Simulation summary

Within a hydrogen-like model (on r2SCAN's band mass), magnesium in an interstitial position in orthorhombic GeN<sub>2</sub>Zn (space group Pna2<sub>1</sub>) (remark: a hydrogen-like estimate) is found to have a depth of the defect's deepest level from the nearer band edge of 0.11 eV.